Cu1 Ge1 O4 Zn2 (R3m) was studied in r2SCAN meta-GGA, where its volume of the conventional unit cell (hexagonal axes, 24 atoms) equals 290.2 Å³.